First-principles data

Au2AgZn (space group P4/mmm); r2SCAN+SOC; unit cell volume (Z = 1) 65.57 Å³
cubic perovskite LaNiO3; HSE06 hybrid DFT; unit cell volume 54.50 Å³; number of formula units Z 1; volume per atom 10.90 Å³
cubic BaF2 (space group Fm-3m); MACE-MPA-0 (machine-learned potential); unit cell volume 250.3 Å³; number of formula units Z 4
orthorhombic Ag1 K1 Mn1 O2 (space group Ama2); PBE+U; unit cell volume 677.2 Å³; number of formula units Z 8; volume per atom 16.93 Å³
tetragonal Ir6 U1 Zr1 (space group P4/mmm); r2SCAN meta-GGA; unit cell volume (Z = 1) 127.0 Å³
orthorhombic Mo1 N2 W1 (space group Pmc2_1); rSCAN; unit cell volume 80.57 Å³; number of formula units Z 2
delta-MoN (space group P6_3mc); DFT (PBE); unit cell volume 161.6 Å³; number of formula units Z 8
rammelsbergite (NiAs2) (space group Pnnm); r2SCAN meta-GGA; unit cell volume (6 atoms) 97.45 Å³
3R-MoS2 (space group R3m); PET-OMAD-S+D3(BJ) (machine-learned potential); unit cell volume (hexagonal axes) 145.5 Å³; number of atoms in the cell 9
tetragonal Co2 Sb2 Ta1 V1 (space group I-42d); DFT (PBE); unit cell volume 415.2 Å³; number of atoms in the cell 24
tetragonal O1 S1 Sr2 (space group P4/mmm); DFT (PBE); unit cell volume (Z = 1) 93.35 Å³; volume per atom 23.34 Å³
tetragonal Hf1 O4 V1 (space group I4_1md); PET-OMat-S (machine-learned potential); unit cell volume 276.6 Å³; number of atoms in the cell 24
α-ZrSi; vdW-DF-cx; unit cell volume 139.5 Å³; number of atoms in the cell 8
LaCoS (space group F-43m); r2SCAN meta-GGA; unit cell volume (Z = 4) 227.6 Å³
cubic Mg1 S2 (space group Pa-3); DFT (PBEsol); unit cell volume (12 atoms) 222.9 Å³
tetragonal Co1 Cu1 In6 Pd8 (space group I4/mmm); DFT (PBEsol); unit cell volume 511.6 Å³; number of atoms in the cell 32; volume per atom 15.99 Å³
Na2ZrSe2 (space group P-3m1); r2SCAN+rVV10; unit cell volume 128.8 Å³; number of formula units Z 1; volume per atom 25.76 Å³
orthorhombic Al4 Cu1 Ir1 Ni2 (space group Pmm2); MACE-MPA-0 (machine-learned potential); unit cell volume (8 atoms) 101.8 Å³
K2NiF4-type Ca2GeO4 (space group I4/mmm); SevenNet-l3i5 (machine-learned potential); unit cell volume 169.4 Å³; number of formula units Z 2; volume per atom 12.10 Å³
tetragonal Cs2 Fr1 O4 Ta1 (space group I-42m); DFT (PBEsol); unit cell volume (16 atoms) 408.6 Å³
monoclinic As2 O8 Sr1 Zr1 (space group C2/m); HSE06 hybrid DFT; unit cell volume 367.3 Å³; number of formula units Z 2; volume per atom 15.30 Å³
triclinic Al1 Br6 Rb1 (space group P1); mBEEF; unit cell volume (8 atoms) 324.6 Å³; volume per atom 40.57 Å³
trigonal Mo3 Nb1 S5 Se3 (space group P3m1); r2SCAN+D3(BJ); unit cell volume (Z = 1) 230.0 Å³; volume per atom 19.16 Å³
hexagonal P1 Si1 (space group P6_3/mmc); HSE06+D3(BJ); unit cell volume (4 atoms) 57.36 Å³
Cs2SnI6 (space group Fm-3m); PET-MAD-S 1.6 (machine-learned potential); unit cell volume (36 atoms) 1617 Å³; volume per atom 44.93 Å³
orthorhombic B1 Ir1 W1 (space group Pnma); DFT (PBE); unit cell volume (Z = 4) 146.6 Å³; volume per atom 12.22 Å³
hexagonal Be1 La2 Sb2 Te1 (space group P-6m2); r2SCAN+SOC; unit cell volume (Z = 1) 233.9 Å³
monoclinic Ba4 Ca2 Fe1 Ru1 Se12 (space group C2/m); DFT (PBEsol); unit cell volume 1077 Å³; number of formula units Z 2; volume per atom 26.91 Å³
tetragonal Bi2 In1 Zn2 (space group I4/mmm); r2SCAN meta-GGA; unit cell volume 267.8 Å³; number of formula units Z 2
Hg5SSeTe3 (space group R3m); PET-MAD-S 1.6 (machine-learned potential); unit cell volume (hexagonal axes) 973.7 Å³; number of atoms in the cell 30; volume per atom 32.46 Å³
trigonal Al1 O4 Sb1 (space group P3_121); r2SCAN meta-GGA; unit cell volume (18 atoms) 276.8 Å³; volume per atom 15.38 Å³
rhombohedral C12 Cs13 Pd5 (space group R-3); r2SCAN meta-GGA; unit cell volume (hexagonal axes) 2923 Å³; number of formula units Z 3